DFT results

Calculations on tetragonal WSi2 [I4/mmm] with r2SCAN yield a mean Bader charge on tungsten atoms of 0.10 e and a mean Bader charge on silicon atoms of -0.05 e. Calculations on monoclinic La<sub>2</sub>AsH<sub>3</sub> [C2/m, No. 12] with r2SCAN yield an E<sub>hull</sub> of 57 meV per atom, an atomization energy per atom of 3.99 eV per atom and a calculated density of 5.72 g/cc. Calculations on Y8BiAs3Te4 [R-3m] with r²SCAN+rVV10 yield an absorption cross section per unit volume of a small sphere in water from 400 to 700 nm of 11 μm²/μm³ and an absorption cross section per unit volume of a small sphere in water from 700 to 1350 nm of 15 μm²/μm³. Calculations on triclinic KSeO<sub>4</sub> [P-1, No. 2] ([100] axis strained uniaxially by +2.25%) with r2SCAN (remark: doubtful: it relaxed to a cell whose proportions differ from the given one's by over 8%) yield a computed electronic band gap of 4.03 eV. With r2SCAN, we obtain for tetragonal ScFe<sub>2</sub>P<sub>2</sub> [I4/mmm, No. 139] an absorption cross section per unit volume of a small sphere in water from 400 to 700 nm of 15 μm²/μm³ and an absorption cross section per unit volume of a small sphere in water from 700 to 1350 nm of 7.4 μm²/μm³. Calculations on MgFe3O(PO4)3 [P21/m] with HSE06 yield a computed lowest direct bandgap of 3.48 eV. Calculations on trigonal RbCaUCl<sub>6</sub> [P-31c, No. 163] with r²SCAN+U yield a V/N of 35.2 Å³/atom. Calculations on Ta3V3Rh2 [R32] with r2SCAN yield an unscreened Drude ħω_p of 3.54 eV, a first (lowest) plasmon energy of 10.80 eV, a Q<sub>LSP</sub> (−ε′/ε″) at 633 nm of 0.19, an absorptance averaged over the solar spectrum in the opaque limit of 33 %, a T<sub>lum</sub> (film thickness 10 nm) of 11 % and a bandwidth of hyperbolic dispersion of 0.00 eV. With r2SCAN, we obtain for hexagonal ThPtIn [P-62m, No. 189] a Fermi-level DOS including spin-orbit effects of 0.40 per eV per atom. With r2SCAN, we obtain for tetragonal MnNi<sub>8</sub> [I4/mmm, No. 139] an average interband contribution to Im(ε) in the 800–2500 nm range of 34. With r2SCAN, we obtain for monoclinic Pd<sub>3</sub>Ag<sub>4</sub> [C2/m, No. 12] a real part of the dielectric constant at a wavelength of 633 nm of -8.0 and an imaginary relative permittivity (2nk) at 633 nm of 16. Calculations on FeIn2S4 [I-42m] with r²SCAN+rVV10 yield an rms vibrational amplitude of iron along a single axis at T = 298 K of 0.119 Å, an rms vibrational amplitude of indium along a single axis at T = 298 K of 0.112 Å and an rms vibrational amplitude of sulfur along a single axis at T = 298 K of 0.116 Å. With r²SCAN+rVV10, we obtain for tetragonal IrO<sub>2</sub> (100)/orthorhombic Y<sub>3</sub>TaO<sub>7</sub> (100) a closest atomic contact across the interface of 1.87 Å and an interfacial dipole of 2.40 eV. Calculations on orthorhombic MgTi<sub>3</sub>N<sub>4</sub> [Cmmm, No. 65] with r2SCAN yield a calculated density of 4.87 g/cc, an energy relative to competing phases of 0 meV per atom, an atomization energy per atom of 6.13 eV per atom and a density of states at the Fermi energy of 0.31 per eV per atom. With HSE06, we obtain for beta-Ba<sub>2</sub>TiO<sub>4</sub> (temperature: 300) a HSE06 lattice thermal conductivity κ<sub>lat</sub> in the c direction at room temperature from the phonon Boltzmann equation of 0.96 W m-1 K-1. Calculations on tetragonal CsBa<sub>2</sub>Ni<sub>2</sub>H<sub>11</sub> [I4/mmm, No. 139] with r²SCAN shifted to the HSE06 gap yield a computed absorption onset relative to the band gap of 0.00 eV and a η<sub>max</sub> of an ideal 0.5 μm thick solar cell (direct transitions only) of 33.0 %. Calculations on monoclinic AlVTe<sub>2</sub>O<sub>8</sub> [P2<sub>1</sub>/c, No. 14] with LDA yield a ΔH<sub>f</sub> of -2.12 eV per atom. Calculations on tetragonal EuNi<sub>2</sub>As<sub>2</sub> [I4/mmm, No. 139] with r2SCAN yield an rms displacement of Eu along c at 298 K of 0.086 Å, a square root of the mean-square displacement (MSD) of Eu along an axis normal to c at 298 K of 0.080 Å, an rms displacement of Ni along c at 298 K of 0.100 Å, a square root of the mean-square displacement (MSD) of Ni along an axis normal to c at 298 K of 0.121 Å, an rms displacement of As along c at 298 K of 0.093 Å and a square root of the mean-square displacement (MSD) of As along an axis normal to c at 298 K of 0.096 Å. Calculations on trigonal TlPaTeO<sub>6</sub> [P-31c, No. 163] with r²SCAN shifted to the HSE06 gap yield a n<sub>⊥c</sub> (λ = 589 nm) of 2.02 and a refractive index along the c axis at 589 nm of 1.90. Calculations on 121Sb Mössbauer spectroscopy of orthorhombic Ca<sub>2</sub>MgSb<sub>2</sub> [Cmc2<sub>1</sub>, No. 36] with r²SCAN+rVV10 yield an average Mössbauer isomer shift (IS) referenced to InSb of 1.45 mm/s. Calculations on monoclinic Fe<sub>2</sub>Pd<sub>5</sub>Pt<sub>4</sub> [P2/m, No. 10] with r2SCAN yield a Fe spin moment magnitude (with SOC) of 3.35 μ_B, a Pd spin moment magnitude (with SOC) of 0.22 μ_B, a Pt spin moment magnitude (with SOC) of 0.37 μ_B and a net spin magnetisation including spin-orbit coupling of 9.10 μB per formula unit. With r²SCAN+rVV10, we obtain for AgScSnSe4 [Imma] (at 300 K) a size of cubic forces relative to harmonic forces in per cent for classical thermal motion of 22, a four-phonon percentage of the total scattering rate of heat-carrying phonons of 14 and a percentage contribution of tunneling to thermal conductivity of 11. Calculations on cubic La<sub>2</sub>RuCu [Fm-3m, No. 225] with r2SCAN yield a reflectivity for light of wavelength 450 nm of 48 %, a reflectivity for light of wavelength 550 nm of 57 %, a reflectivity for light of wavelength 633 nm of 57 % and a reflectivity for light of wavelength 650 nm of 57 %. With r2SCAN, we obtain for orthorhombic Sc<sub>5</sub>Ni<sub>4</sub>Ge<sub>6</sub> [Immm, No. 71] a reflectivity for light of wavelength 450 nm of 48 %, a reflectivity for light of wavelength 550 nm of 50 %, a reflectivity for light of wavelength 633 nm of 51 % and a reflectivity for light of wavelength 650 nm of 50 %. Calculations on tetragonal LiCuNp<sub>2</sub>O<sub>2</sub>Se<sub>2</sub> [P-4m2, No. 115] with r2SCAN yield an E<sub>hull</sub> of 70 meV per atom, an atomization energy per atom of 5.31 eV per atom, a calculated density of 8.82 g/cc and a spin-orbit-corrected formation energy per atom of -2.182 eV per atom. With r2SCAN, we obtain for Sc3VO7 [C2221] a Kurtz–Perry effective second-harmonic generation coefficient d<sub>KP</sub> of 2.06 pm/V, a maximum SHG coefficient d for parallel pump and harmonic polarizations of 2.82 pm/V and a Miller's delta of 0.019 pm/V. Calculations on AlPSe [C2/m] with r²SCAN+rVV10 yield an elastic shear modulus of 14.9 GPa, an E of 36.8 GPa, a Poisson's ratio of 0.23, a calculated density of 3.19 g/cc, a bulk modulus of 16.6 GPa and an A<sub>U</sub> of 7.8. Calculations on trigonal NiGa<sub>2</sub>S<sub>4</sub> [P-3m1, No. 164] with r²SCAN+rVV10 yield an rms vibrational amplitude of nickel along a single axis at T = 298 K of 0.094 Å, an rms vibrational amplitude of gallium along a single axis at T = 298 K of 0.096 Å and an rms vibrational amplitude of sulfur along a single axis at T = 298 K of 0.093 Å. With HSE06, we obtain for fluorine substituting for oxygen (F<sub>O</sub>) in glassy Nb<sub>28.57</sub>O<sub>71.43</sub> (remark: this method missed its lab check; a learned potential made the glass) a standard deviation of the site distribution of vertical levels for the 0 to +1 transition, referenced to the valence band top of 0.46 eV. With PBEsol, we obtain for rhombohedral In<sub>4</sub>Ga<sub>3</sub>P<sub>6</sub>Sb [R3m, No. 160] a V/N of 24.3 Å³/atom. With r2SCAN, we obtain for orthorhombic LaCo<sub>6</sub>Zn<sub>6</sub> [Immm, No. 71] a C<sub>11</sub> of 223 GPa, a C<sub>12</sub> of 55.3 GPa, a C<sub>13</sub> of 85.4 GPa, a C<sub>22</sub> of 229 GPa, a C<sub>23</sub> of 35.9 GPa and a C<sub>33</sub> of 251 GPa. With HSE06, we obtain for Fr5RbF6 [C2/m] a computed lowest direct bandgap of 6.38 eV, a computed band gap with SOC of 6.12 eV and a computed minimum direct band gap with spin-orbit coupling of 6.24 eV.